1. Na<sub>2</sub>NpTeO<sub>7</sub> (space group Ama2), Mössbauer hyperfine parameters of 237Np: DFT (r2SCAN) Np isomer shift relative to NpAl<sub>2</sub> -54 mm/s
2. NpV<sub>2</sub>PoO<sub>8</sub> (space group Cm), Mössbauer hyperfine parameters of 237Np: DFT (r2SCAN) Np isomer shift relative to NpAl<sub>2</sub> 19 mm/s
3. Ca<sub>2</sub>NpMoO<sub>6</sub> (space group P2<sub>1</sub>/c), Mössbauer hyperfine parameters of 237Np: DFT (r2SCAN) Np isomer shift relative to NpAl<sub>2</sub> -32 mm/s
4. Cs3AcNp2O9 (space group P-3m1), 237Np Mössbauer spectrum: DFT (r2SCAN) Np isomer shift relative to NpAl<sub>2</sub> -58 mm/s
5. Ca<sub>2</sub>PbNpO<sub>6</sub> (space group R3), Mössbauer hyperfine parameters of 237Np: DFT (r2SCAN) Np isomer shift relative to NpAl<sub>2</sub> -60 mm/s
6. RbPbNpO6 (space group Imma), 237Np Mössbauer spectrum: DFT (r2SCAN) Np isomer shift relative to NpAl<sub>2</sub> -82 mm/s, nuclear quadrupole coupling constant of neptunium -75.75 mm/s, electric field gradient (EFG) V<sub>zz</sub> at neptunium nuclei -38.7 ×10²¹ V/m², neptunium electric field gradient (EFG) asymmetry parameter 0.18